- Ba2Ca2P2O (space group #139): r²SCAN+rVV10 heat capacity Cv at 50 K 50.4 J/(mol K), heat capacity Cv at 100 K 105.0 J/(mol K), heat capacity Cv at 200 K 147.7 J/(mol K), heat capacity Cv at 298 K 161.0 J/(mol K), heat capacity Cv at 600 K 170.8 J/(mol K), heat capacity Cv at 1000 K 173.6 J/(mol K)
- KEuPdO3 (space group #12): DFT (r2SCAN) heat capacity Cv at 50 K 29.4 J/(mol K), heat capacity Cv at 100 K 70.8 J/(mol K), heat capacity Cv at 200 K 111.6 J/(mol K), heat capacity Cv at 298 K 128.4 J/(mol K), heat capacity Cv at 600 K 143.4 J/(mol K), heat capacity Cv at 1000 K 147.0 J/(mol K)
- BaAl(BO3)F2 (space group #190): DFT (r2SCAN) heat capacity Cv at 50 K 28.8 J/(mol K), heat capacity Cv at 100 K 63.2 J/(mol K), heat capacity Cv at 200 K 109.6 J/(mol K), heat capacity Cv at 298 K 137.6 J/(mol K), heat capacity Cv at 600 K 175.2 J/(mol K), heat capacity Cv at 1000 K 188.8 J/(mol K)
- Ba2Nb2O7 (space group #12): DFT (r2SCAN) heat capacity Cv at 50 K 66 J/(mol K), heat capacity Cv at 100 K 125 J/(mol K), heat capacity Cv at 200 K 187 J/(mol K), heat capacity Cv at 298 K 218 J/(mol K), heat capacity Cv at 600 K 255 J/(mol K), heat capacity Cv at 1000 K 267 J/(mol K)
- AuSe2O5 (space group #15): r²SCAN+rVV10 heat capacity Cv at 50 K 40.8 J/(mol K), heat capacity Cv at 100 K 77.6 J/(mol K), heat capacity Cv at 200 K 128.0 J/(mol K), heat capacity Cv at 298 K 155.2 J/(mol K), heat capacity Cv at 600 K 185.6 J/(mol K), heat capacity Cv at 1000 K 194.4 J/(mol K)
- BaGe2As2 (space group #105): r²SCAN+rVV10 heat capacity Cv at 50 K 48.5 J/(mol K), heat capacity Cv at 100 K 86.0 J/(mol K), heat capacity Cv at 200 K 111.5 J/(mol K), heat capacity Cv at 298 K 118.5 J/(mol K), heat capacity Cv at 600 K 123.0 J/(mol K), heat capacity Cv at 1000 K 124.0 J/(mol K)
- Li3Ba2NbN4 (space group C2/c): DFT (r2SCAN) heat capacity Cv at 50 K 47 J/(mol K), heat capacity Cv at 100 K 96 J/(mol K), heat capacity Cv at 200 K 163 J/(mol K), heat capacity Cv at 298 K 198 J/(mol K), heat capacity Cv at 600 K 233 J/(mol K), heat capacity Cv at 1000 K 243 J/(mol K)
- LaCoC2 (space group #9): DFT (r2SCAN) heat capacity Cv at 50 K 14.4 J/(mol K), heat capacity Cv at 100 K 35.6 J/(mol K), heat capacity Cv at 200 K 62.0 J/(mol K), heat capacity Cv at 298 K 75.2 J/(mol K), heat capacity Cv at 600 K 90.4 J/(mol K), heat capacity Cv at 1000 K 96.0 J/(mol K)
- Zn2VO4 (space group #12): r²SCAN+U heat capacity Cv at 50 K 23.1 J/(mol K), heat capacity Cv at 100 K 57.4 J/(mol K), heat capacity Cv at 200 K 108.5 J/(mol K), heat capacity Cv at 298 K 135.8 J/(mol K), heat capacity Cv at 600 K 162.4 J/(mol K), heat capacity Cv at 1000 K 170.1 J/(mol K)
- Mg7SiN6 (space group #72): DFT (r2SCAN) heat capacity Cv at 50 K 15 J/(mol K), heat capacity Cv at 100 K 73 J/(mol K), heat capacity Cv at 200 K 186 J/(mol K), heat capacity Cv at 298 K 251 J/(mol K), heat capacity Cv at 600 K 318 J/(mol K), heat capacity Cv at 1000 K 337 J/(mol K)
- RbKCa2Sb2 (space group P4mm): r²SCAN+rVV10 heat capacity Cv at 50 K 78.0 J/(mol K), heat capacity Cv at 100 K 119.4 J/(mol K), heat capacity Cv at 200 K 140.4 J/(mol K), heat capacity Cv at 298 K 145.2 J/(mol K), heat capacity Cv at 600 K 148.8 J/(mol K), heat capacity Cv at 1000 K 149.4 J/(mol K)
- 3R-WSe2 (space group #160): r²SCAN+rVV10 heat capacity Cv at 50 K 16.2 J/(mol K), heat capacity Cv at 100 K 41.7 J/(mol K), heat capacity Cv at 200 K 63.3 J/(mol K), heat capacity Cv at 298 K 69.3 J/(mol K), heat capacity Cv at 600 K 73.5 J/(mol K), heat capacity Cv at 1000 K 74.4 J/(mol K) [experiment: WSe2 (P63/mmc): heat capacity = 72.6 J/(mol K) (298.15 K)]
- Fe15Co (space group #221): DFT (r2SCAN) heat capacity Cv at 50 K 48 J/(mol K), heat capacity Cv at 100 K 189 J/(mol K), heat capacity Cv at 200 K 323 J/(mol K), heat capacity Cv at 298 K 362 J/(mol K), heat capacity Cv at 600 K 389 J/(mol K), heat capacity Cv at 1000 K 395 J/(mol K)
- BZT (Ba3ZnTa2O9): DFT (r2SCAN) heat capacity Cv at 50 K 68 J/(mol K), heat capacity Cv at 100 K 159 J/(mol K), heat capacity Cv at 200 K 260 J/(mol K), heat capacity Cv at 298 K 306 J/(mol K), heat capacity Cv at 600 K 354 J/(mol K), heat capacity Cv at 1000 K 366 J/(mol K)
- SrGaIrO5 (space group #15): DFT (r2SCAN) heat capacity Cv at 50 K 25.6 J/(mol K), heat capacity Cv at 100 K 65.6 J/(mol K), heat capacity Cv at 200 K 121.6 J/(mol K), heat capacity Cv at 298 K 152.0 J/(mol K), heat capacity Cv at 600 K 184.8 J/(mol K), heat capacity Cv at 1000 K 193.6 J/(mol K)
- TiSb2 (space group #140): DFT (r2SCAN) heat capacity Cv at 50 K 24.6 J/(mol K), heat capacity Cv at 100 K 50.4 J/(mol K), heat capacity Cv at 200 K 66.9 J/(mol K), heat capacity Cv at 298 K 71.1 J/(mol K), heat capacity Cv at 600 K 73.8 J/(mol K), heat capacity Cv at 1000 K 74.4 J/(mol K)